According to r²SCAN+SOC, electrons in YPd2Sb (Fm-3m) (remark: The undoped crystal's own electrons and holes change the coefficient by 10 μV/K or more up to 10²¹ per cm³ at 300 K, up to 10²¹ at 600 K and up to 10²¹ at 900 K, and the second set's often at heavier doping and lower temperature too. Those values hang on the overlap, and on giving electrons and holes the same relaxation time. HSE06 gives these bands no gap) has a thermopower at 300 K for a doping level of 1e+18 cm⁻³ of -6 μV K⁻¹, a thermopower at 300 K for a doping level of 1e+19 cm⁻³ of -6 μV K⁻¹, a thermopower at 300 K for a doping level of 1e+20 cm⁻³ of -5 μV K⁻¹ and a thermopower at 300 K for a doping level of 1e+21 cm⁻³ of -4 μV K⁻¹.

At the r²SCAN+SOC level, hole transport in RbLiBr2 (Cmcm, orthorhombic) shows a thermopower at 300 K for a doping level of 1e+18 cm⁻³ of 669 μV K⁻¹, a thermopower at 300 K for a doping level of 1e+19 cm⁻³ of 471 μV K⁻¹, a thermopower at 300 K for a doping level of 1e+20 cm⁻³ of 278 μV K⁻¹ and a thermopower at 300 K for a doping level of 1e+21 cm⁻³ of 100 μV K⁻¹.

According to HSE06+SOC, holes in Mg4Se3S (R3m) has a thermopower at 300 K for a doping level of 1e+18 cm⁻³ of 500 μV K⁻¹, a thermopower at 300 K for a doping level of 1e+19 cm⁻³ of 304 μV K⁻¹, a thermopower at 300 K for a doping level of 1e+20 cm⁻³ of 129 μV K⁻¹ and a thermopower at 300 K for a doping level of 1e+21 cm⁻³ of 72 μV K⁻¹.

At the r²SCAN+SOC level, electrons in La2AgCuO2S2 (P-4m2) shows a thermopower at 300 K for a doping level of 1e+18 cm⁻³ of -377 μV K⁻¹, a thermopower at 300 K for a doping level of 1e+19 cm⁻³ of -189 μV K⁻¹, a thermopower at 300 K for a doping level of 1e+20 cm⁻³ of -59 μV K⁻¹ and a thermopower at 300 K for a doping level of 1e+21 cm⁻³ of -10 μV K⁻¹.

According to r²SCAN+SOC, holes in SrV2F12 (P-4m2) (remark: The holes are so heavy that they may hop rather than move in bands, which the calculation assumes) has a thermopower at 300 K for a doping level of 1e+18 cm⁻³ of 786 μV K⁻¹, a thermopower at 300 K for a doping level of 1e+19 cm⁻³ of 588 μV K⁻¹, a thermopower at 300 K for a doping level of 1e+20 cm⁻³ of 390 μV K⁻¹ and a thermopower at 300 K for a doping level of 1e+21 cm⁻³ of 194 μV K⁻¹.

According to HSE06+SOC, electrons in Ca2P2O7·2H2O (P-1) has a thermopower at 300 K for a doping level of 1e+18 cm⁻³ of -412 μV K⁻¹, a thermopower at 300 K for a doping level of 1e+19 cm⁻³ of -221 μV K⁻¹ and a thermopower at 300 K for a doping level of 1e+20 cm⁻³ of -73 μV K⁻¹.

According to r²SCAN+SOC, electron carriers in GeSe2 (germanium diselenide) (Fdd2, orthorhombic) has a thermopower at 300 K for a doping level of 1e+18 cm⁻³ of -600 μV K⁻¹, a thermopower at 300 K for a doping level of 1e+19 cm⁻³ of -402 μV K⁻¹, a thermopower at 300 K for a doping level of 1e+20 cm⁻³ of -204 μV K⁻¹ and a thermopower at 300 K for a doping level of 1e+21 cm⁻³ of -33 μV K⁻¹.

At the r²SCAN+SOC level, holes in Ba3SrBi2O9 (P-3m1) (remark: The undoped crystal's own electrons and holes change the coefficient by 10 μV/K or more up to 10¹⁸ per cm³ at 600 K and up to 10²⁰ at 900 K, and the second set's often at heavier doping and lower temperature too. Those values, of which some even have their sign reversed, hang on the gap, and on giving electrons and holes the same relaxation time. r2SCAN usually makes a gap too narrow) shows a thermopower at 300 K for a doping level of 1e+18 cm⁻³ of 747 μV K⁻¹, a thermopower at 300 K for a doping level of 1e+19 cm⁻³ of 549 μV K⁻¹, a thermopower at 300 K for a doping level of 1e+20 cm⁻³ of 352 μV K⁻¹ and a thermopower at 300 K for a doping level of 1e+21 cm⁻³ of 165 μV K⁻¹.

At the HSE06+SOC level, hole transport in Bi2Ge3Te6 (R3m, rhombohedral) shows a thermopower at 300 K for a doping level of 1e+18 cm⁻³ of -9 μV K⁻¹ and a thermopower at 300 K for a doping level of 1e+20 cm⁻³ of 63 μV K⁻¹.

According to r²SCAN+SOC, electron carriers in Hg2CdTe2Se (Cmc21, orthorhombic) (remark: The undoped crystal's own electrons and holes change the coefficient by 10 μV/K or more up to 10¹⁸ per cm³ at 300 K, up to 10¹⁸ at 600 K and up to 10¹⁹ at 900 K, and the second set's often at heavier doping and lower temperature too. Those values hang on the gap, and on giving electrons and holes the same relaxation time. r2SCAN can close a real gap. HSE06 gives these bands a gap of 0.25 eV) has a thermopower at 300 K for a doping level of 1e+18 cm⁻³ of -80 μV K⁻¹ and a thermopower at 300 K for a doping level of 1e+19 cm⁻³ of -40 μV K⁻¹.

At the HSE06+SOC level, electrons in MgAl2Cl8 (C2/c) shows a thermopower at 300 K for a doping level of 1e+18 cm⁻³ of -392 μV K⁻¹, a thermopower at 300 K for a doping level of 1e+19 cm⁻³ of -202 μV K⁻¹ and a thermopower at 300 K for a doping level of 1e+20 cm⁻³ of -63 μV K⁻¹.

At the HSE06+SOC level, hole transport in CuBSeS (I212121, orthorhombic) shows a thermopower at 300 K for a doping level of 1e+18 cm⁻³ of 463 μV K⁻¹, a thermopower at 300 K for a doping level of 1e+19 cm⁻³ of 276 μV K⁻¹, a thermopower at 300 K for a doping level of 1e+20 cm⁻³ of 144 μV K⁻¹ and a thermopower at 300 K for a doping level of 1e+21 cm⁻³ of 83 μV K⁻¹.

At the HSE06+SOC level, hole transport in MgSc2HfO6 (R3, rhombohedral) (remark: The holes are so heavy that they may hop rather than move in bands, which the calculation assumes) shows a thermopower at 300 K for a doping level of 1e+18 cm⁻³ of 800 μV K⁻¹, a thermopower at 300 K for a doping level of 1e+19 cm⁻³ of 601 μV K⁻¹, a thermopower at 300 K for a doping level of 1e+20 cm⁻³ of 405 μV K⁻¹ and a thermopower at 300 K for a doping level of 1e+21 cm⁻³ of 220 μV K⁻¹.

At the r²SCAN+SOC level, electron carriers in InSe3 (P1, triclinic) (remark: The undoped crystal's own electrons and holes change the coefficient by 10 μV/K or more up to 10¹⁸ per cm³ at 900 K, and the second set's often at heavier doping and lower temperature too. Those values hang on the gap, and on giving electrons and holes the same relaxation time. r2SCAN usually makes a gap too narrow. HSE06 gives these bands a gap of 1.40 eV) shows a thermopower at 300 K for a doping level of 1e+18 cm⁻³ of -478 μV K⁻¹, a thermopower at 300 K for a doping level of 1e+19 cm⁻³ of -282 μV K⁻¹, a thermopower at 300 K for a doping level of 1e+20 cm⁻³ of -112 μV K⁻¹ and a thermopower at 300 K for a doping level of 1e+21 cm⁻³ of -26 μV K⁻¹.

At the HSE06+SOC level, hole transport in ZnInF3 (Cmcm, orthorhombic) shows a thermopower at 300 K for a doping level of 1e+18 cm⁻³ of 623 μV K⁻¹, a thermopower at 300 K for a doping level of 1e+19 cm⁻³ of 424 μV K⁻¹, a thermopower at 300 K for a doping level of 1e+20 cm⁻³ of 227 μV K⁻¹ and a thermopower at 300 K for a doping level of 1e+21 cm⁻³ of 41 μV K⁻¹.

At the r²SCAN+SOC level, holes in AgIn(SeO4)2 (C2/m) (remark: The undoped crystal's own electrons and holes change the coefficient by 10 μV/K or more up to 10¹⁸ per cm³ at 900 K, and the second set's often at heavier doping and lower temperature too. Those values hang on the gap, and on giving electrons and holes the same relaxation time. r2SCAN usually makes a gap too narrow. HSE06 gives these bands a gap of 2.76 eV; The holes are so heavy that they may hop rather than move in bands, which the calculation assumes) shows a thermopower at 300 K for a doping level of 1e+18 cm⁻³ of 760 μV K⁻¹, a thermopower at 300 K for a doping level of 1e+19 cm⁻³ of 562 μV K⁻¹, a thermopower at 300 K for a doping level of 1e+20 cm⁻³ of 363 μV K⁻¹ and a thermopower at 300 K for a doping level of 1e+21 cm⁻³ of 162 μV K⁻¹.

At the r²SCAN+SOC level, electron carriers in W2Se3S (P-6m2, hexagonal) (remark: The undoped crystal's own electrons and holes change the coefficient by 10 μV/K or more up to 10¹⁸ per cm³ at 600 K and up to 10¹⁹ at 900 K, and the second set's often at heavier doping and lower temperature too. Those values hang on the gap, and on giving electrons and holes the same relaxation time. r2SCAN usually makes a gap too narrow. HSE06 gives these bands a gap of 0.77 eV) shows a thermopower at 300 K for a doping level of 1e+18 cm⁻³ of -441 μV K⁻¹, a thermopower at 300 K for a doping level of 1e+19 cm⁻³ of -244 μV K⁻¹ and a thermopower at 300 K for a doping level of 1e+20 cm⁻³ of -66 μV K⁻¹.

According to r²SCAN+SOC, electron carriers in YCuPb (P63mc, hexagonal) (remark: The undoped crystal's own electrons and holes change the coefficient by 10 μV/K or more up to 10²¹ per cm³ at 300 K, up to 10²¹ at 600 K and up to 10²¹ at 900 K, and the second set's often at heavier doping and lower temperature too. Those values hang on the overlap, and on giving electrons and holes the same relaxation time. r2SCAN can close a real gap. HSE06 gives these bands no gap) has a thermopower at 300 K for a doping level of 1e+18 cm⁻³ of -17 μV K⁻¹, a thermopower at 300 K for a doping level of 1e+19 cm⁻³ of -17 μV K⁻¹, a thermopower at 300 K for a doping level of 1e+20 cm⁻³ of -17 μV K⁻¹ and a thermopower at 300 K for a doping level of 1e+21 cm⁻³ of -16 μV K⁻¹.

At the HSE06+SOC level, hole transport in MgZnSe2 (Cm, monoclinic) shows a thermopower at 300 K for a doping level of 1e+18 cm⁻³ of 541 μV K⁻¹, a thermopower at 300 K for a doping level of 1e+19 cm⁻³ of 345 μV K⁻¹, a thermopower at 300 K for a doping level of 1e+20 cm⁻³ of 165 μV K⁻¹ and a thermopower at 300 K for a doping level of 1e+21 cm⁻³ of 53 μV K⁻¹.

According to r²SCAN+SOC, electron carriers in Wadsley–Roth Nb9O21(PO4) (I-4, tetragonal) has a thermopower at 300 K for a doping level of 1e+18 cm⁻³ of -659 μV K⁻¹, a thermopower at 300 K for a doping level of 1e+19 cm⁻³ of -461 μV K⁻¹, a thermopower at 300 K for a doping level of 1e+20 cm⁻³ of -264 μV K⁻¹ and a thermopower at 300 K for a doping level of 1e+21 cm⁻³ of -78 μV K⁻¹.

According to r²SCAN+SOC, hole transport in sulvanite Cu3VS4 (remark: The undoped crystal's own electrons and holes change the coefficient by 10 μV/K or more up to 10¹⁸ per cm³ at 900 K, and the second set's often at heavier doping and lower temperature too. Those values hang on the gap, and on giving electrons and holes the same relaxation time. r2SCAN usually makes a gap too narrow. HSE06 gives these bands a gap of 2.01 eV) has a thermopower at 300 K for a doping level of 1e+18 cm⁻³ of 571 μV K⁻¹, a thermopower at 300 K for a doping level of 1e+19 cm⁻³ of 377 μV K⁻¹, a thermopower at 300 K for a doping level of 1e+20 cm⁻³ of 205 μV K⁻¹ and a thermopower at 300 K for a doping level of 1e+21 cm⁻³ of 75 μV K⁻¹.

At the r²SCAN+SOC level, electrons in Cs2Pd3S4 (Fmmm) shows a thermopower at 300 K for a doping level of 1e+18 cm⁻³ of -676 μV K⁻¹, a thermopower at 300 K for a doping level of 1e+19 cm⁻³ of -479 μV K⁻¹, a thermopower at 300 K for a doping level of 1e+20 cm⁻³ of -285 μV K⁻¹ and a thermopower at 300 K for a doping level of 1e+21 cm⁻³ of -106 μV K⁻¹.

According to r²SCAN+SOC, electron carriers in Nb2Ru3Si2 (R3m, rhombohedral) (remark: The undoped crystal's own electrons and holes change the coefficient by 10 μV/K or more up to 10¹⁸ per cm³ at 300 K, up to 10¹⁹ at 600 K and up to 10²⁰ at 900 K, and the second set's often at heavier doping and lower temperature too. Those values hang on the gap, and on giving electrons and holes the same relaxation time. HSE06 gives these bands a gap of 0.65 eV) has a thermopower at 300 K for a doping level of 1e+18 cm⁻³ of -389 μV K⁻¹, a thermopower at 300 K for a doping level of 1e+19 cm⁻³ of -244 μV K⁻¹, a thermopower at 300 K for a doping level of 1e+20 cm⁻³ of -87 μV K⁻¹ and a thermopower at 300 K for a doping level of 1e+21 cm⁻³ of -22 μV K⁻¹.

At the r²SCAN+SOC level, hole transport in La2MgSnO6 (R-3, rhombohedral) shows a thermopower at 300 K for a doping level of 1e+18 cm⁻³ of 764 μV K⁻¹, a thermopower at 300 K for a doping level of 1e+19 cm⁻³ of 565 μV K⁻¹, a thermopower at 300 K for a doping level of 1e+20 cm⁻³ of 368 μV K⁻¹ and a thermopower at 300 K for a doping level of 1e+21 cm⁻³ of 173 μV K⁻¹.

At the HSE06+SOC level, hole transport in MgMo2O7 (magnesium dimolybdate) (P21, monoclinic) (remark: The holes are so heavy that they may hop rather than move in bands, which the calculation assumes) shows a thermopower at 300 K for a doping level of 1e+18 cm⁻³ of 824 μV K⁻¹, a thermopower at 300 K for a doping level of 1e+19 cm⁻³ of 625 μV K⁻¹, a thermopower at 300 K for a doping level of 1e+20 cm⁻³ of 426 μV K⁻¹ and a thermopower at 300 K for a doping level of 1e+21 cm⁻³ of 224 μV K⁻¹.

At the r²SCAN+SOC level, hole transport in Ca2ZrSnO6 (R3, rhombohedral) (remark: The holes are so heavy that they may hop rather than move in bands, which the calculation assumes) shows a thermopower at 300 K for a doping level of 1e+18 cm⁻³ of 819 μV K⁻¹, a thermopower at 300 K for a doping level of 1e+19 cm⁻³ of 621 μV K⁻¹, a thermopower at 300 K for a doping level of 1e+20 cm⁻³ of 422 μV K⁻¹ and a thermopower at 300 K for a doping level of 1e+21 cm⁻³ of 225 μV K⁻¹.

At the HSE06+SOC level, holes in LuAuSi (P-6m2) shows a thermopower at 300 K for a doping level of 1e+18 cm⁻³ of -9 μV K⁻¹, a thermopower at 300 K for a doping level of 1e+19 cm⁻³ of -9 μV K⁻¹, a thermopower at 300 K for a doping level of 1e+20 cm⁻³ of -6 μV K⁻¹ and a thermopower at 300 K for a doping level of 1e+21 cm⁻³ of 0 μV K⁻¹.

According to HSE06+SOC, electrons in IrN2 (P21/c) has a thermopower at 300 K for a doping level of 1e+18 cm⁻³ of -656 μV K⁻¹, a thermopower at 300 K for a doping level of 1e+19 cm⁻³ of -458 μV K⁻¹, a thermopower at 300 K for a doping level of 1e+20 cm⁻³ of -263 μV K⁻¹ and a thermopower at 300 K for a doping level of 1e+21 cm⁻³ of -96 μV K⁻¹.

According to HSE06+SOC, electron carriers in CaSi2B2O8 (P-1, triclinic) has a thermopower at 300 K for a doping level of 1e+18 cm⁻³ of -477 μV K⁻¹, a thermopower at 300 K for a doping level of 1e+19 cm⁻³ of -282 μV K⁻¹, a thermopower at 300 K for a doping level of 1e+20 cm⁻³ of -118 μV K⁻¹ and a thermopower at 300 K for a doping level of 1e+21 cm⁻³ of -46 μV K⁻¹.

At the HSE06+SOC level, holes in Pb3Zr2TiO9 (Cm) shows a thermopower at 300 K for a doping level of 1e+18 cm⁻³ of 466 μV K⁻¹, a thermopower at 300 K for a doping level of 1e+19 cm⁻³ of 270 μV K⁻¹, a thermopower at 300 K for a doping level of 1e+20 cm⁻³ of 112 μV K⁻¹ and a thermopower at 300 K for a doping level of 1e+21 cm⁻³ of 54 μV K⁻¹.

According to HSE06+SOC, hole transport in SrBPO5 (strontium borophosphate) (P3121, trigonal) has a thermopower at 300 K for a doping level of 1e+18 cm⁻³ of 637 μV K⁻¹, a thermopower at 300 K for a doping level of 1e+19 cm⁻³ of 440 μV K⁻¹, a thermopower at 300 K for a doping level of 1e+20 cm⁻³ of 251 μV K⁻¹ and a thermopower at 300 K for a doping level of 1e+21 cm⁻³ of 87 μV K⁻¹.

According to HSE06+SOC, electron carriers in K2PdF6 (potassium hexafluoropalladate(IV)) (P-3m1, trigonal) has a thermopower at 300 K for a doping level of 1e+18 cm⁻³ of -786 μV K⁻¹, a thermopower at 300 K for a doping level of 1e+19 cm⁻³ of -588 μV K⁻¹, a thermopower at 300 K for a doping level of 1e+20 cm⁻³ of -390 μV K⁻¹ and a thermopower at 300 K for a doping level of 1e+21 cm⁻³ of -192 μV K⁻¹.